## Pa2O5 in Pbam
r²SCAN results
D_calc: 7.75 g/cm3
E_hull (compound itself excluded from the hull): -156 meV atom⁻¹
crystal binding energy relative to isolated atoms: 7.61 eV/atom
experimental value: Pa2O5 (cubic fluorite-related, Fm-3m): density = 11.14 g/cm³

## sodium (Na) in No. 12
PBEsol results
D_calc: 1.074 g/cm3
∠(a, c) of the conventional cell: 101.4 °
experimental value: Na (β, bcc, Im-3m): density = 0.97 g/cm³ (293 K)

## C₄N₂Cl₆ in No. 10
r2SCAN+D4 results
D_calc: 1.53 g/cm3

## B₈Se₁₂S₃I₆ in No. 11
r²SCAN results
D_calc: 3.50 g/cm3
E_hull (compound itself excluded from the hull): 42 meV atom⁻¹
crystal binding energy relative to isolated atoms: 3.49 eV/atom

## FeO2 in P-31m
r²SCAN results
D_calc: 5.30 g/cm3
E_hull (compound itself excluded from the hull): 40 meV atom⁻¹
crystal binding energy relative to isolated atoms: 4.82 eV/atom
D(E_F): 0.41 per eV per atom

## Ni9Ga in Amm2
PBE results
D_calc: 8.91 g/cm3
E_hull (compound itself excluded from the hull): 33 meV atom⁻¹
crystal binding energy relative to isolated atoms: 4.62 eV/atom
D(E_F): 2.07 per eV per atom

## Zr₄PSI₄ in No. 10
LDA results
D_calc: 6.26 g/cm3
D(E_F): 0.43 per eV per atom

## W₂TlO₆ in No. 46, ISPIN = 1
r²SCAN results
D_calc: 8.08 g/cm3
crystal binding energy relative to isolated atoms: 5.96 eV/atom
D(E_F): 0.582 per eV per atom